## intermetallic Zr2Cu2Zn15 (space group R-3m)
DFT (r2SCAN) results
ΔE_hull: 21 meV/atom
atomization energy per atom: 2.36 eV/atom
density of states at the Fermi level: 0.26 per eV per atom
bare linear specific-heat coefficient γb: 11.8 mJ/(mol K²)
density ρ: 7.82 g/cm^3

## BrDyS (space group Pmmn)
r2SCAN+rVV10 results
phonon contribution to the entropy (T = 50 K): 19.2 J/(mol K)
phonon contribution to the entropy (T = 100 K): 46.8 J/(mol K)
phonon contribution to the entropy (T = 200 K): 87.9 J/(mol K)
phonon contribution to the entropy (T = 298 K): 115.2 J/(mol K)
phonon contribution to the entropy (T = 600 K): 165.9 J/(mol K)
phonon contribution to the entropy (T = 1000 K): 204.0 J/(mol K)

## La3RhGa3Sn2 (space group P-62m)
DFT (r2SCAN) results
ΔE_hull: 86 meV/atom
atomization energy per atom: 4.36 eV/atom
density of states at the Fermi level: 0.42 per eV per atom
bare linear specific-heat coefficient γb: 8.82 mJ/(mol K²)
density ρ: 7.18 g/cm^3
DFT+SOC formation energy: -0.780 eV/atom

## intermetallic CoIr2Pd3 (space group R32)
PBEsol+DMFT results
electronic specific heat coefficient: 42.822 mJ/(mol K²)